First-principles data

Y2NiGa (space group P2_1/m, #11), neutral V(Ga) by r²SCAN+rVV10 → vacancy-induced change in total magnetic moment 0.00 μ_B
full-Heusler Fe2VSi, neutral v(Fe) by DFT-r2SCAN → vacancy-induced change in total magnetic moment 2.07 μ_B
Mg4Ti15ReN20 (space group P4/m, #83), neutral V(N) by DFT-r2SCAN → vacancy-induced change in total magnetic moment 0.00 μ_B
La2WReN6 (space group R-3, #148), neutral V(N) by DFT-r2SCAN → vacancy-induced change in total magnetic moment 0.00 μ_B
Mo3Al8 (space group C2/m), neutral Mo vacancy by DFT-r2SCAN → vacancy-induced change in total magnetic moment 0.00 μ_B
Sc5Zr3N8 (space group R-3m, #166), neutral V(N) by DFT-r2SCAN → vacancy-induced change in total magnetic moment 0.00 μ_B
AgZn2InTe4 (space group I-4, #82), neutral V(Ag) by r²SCAN+rVV10 → vacancy-induced change in total magnetic moment 0.00 μ_B
Ni2CuGaAl2 (space group P-3m1), neutral Cu vacancy by DFT-r2SCAN → vacancy-induced change in total magnetic moment 0.00 μ_B
MnMoTeO6 (space group P2_12_12, #18), neutral V(Mo) by r²SCAN+U+rVV10 → vacancy-induced change in total magnetic moment 0.00 μ_B
Ca3AuN (space group Pm-3m, #221), neutral V(N) by DFT-r2SCAN → vacancy-induced change in total magnetic moment 0.00 μ_B